Calculations on Mg2NiPd (Fm-3m) with SCAN+rVV10 yield a ΔE_f of -0.45 eV per atom.